Simulation summary

La2PdPtGe2N2 (space group P-4m2) by PET-OMat-S (machine-learned potential) → unit cell volume (Z = 1) 142.6 Å³, volume per atom 17.83 Å³
NbO2 (space group P-4) by PBEsol → unit cell volume (72 atoms) 1089 Å³
Li6SiCrO8 (space group Pm) by PET-OMAD-S (machine-learned potential) → unit cell volume 163.6 Å³, number of formula units Z 1, volume per atom 10.22 Å³
ilmenite-type LiNbO3 (space group R-3) by AM05 → unit cell volume (hexagonal axes, 30 atoms) 337.4 Å³
MgCo6Ge6 (space group P6/mmm) by r2SCAN → unit cell volume 166.1 Å³, number of formula units Z 1, volume per atom 12.78 Å³
BaZnPb2 (space group I4/mmm) by SOGGA11 → unit cell volume 488.1 Å³, number of formula units Z 4
ZnSnO2 (space group P4/nmm) by LDA → unit cell volume 109.3 Å³, number of atoms in the cell 8
CaAgP (space group P63/mmc) by r2SCAN → unit cell volume 125.0 Å³, number of formula units Z 2
AcCuTe2 (space group P21/c) by r2SCAN → unit cell volume 485.3 Å³, number of atoms in the cell 16
ScTi4Cu (space group P4/mmm) by MS0 → unit cell volume (6 atoms) 105.2 Å³, volume per atom 17.54 Å³
Ba6Au3As2P (space group Immm) by PET-OMat-S+D3(BJ) (machine-learned potential) → unit cell volume 739.0 Å³, number of atoms in the cell 24
GaAl2PBi2 (space group Imm2) by r2SCAN → unit cell volume 331.8 Å³, number of atoms in the cell 12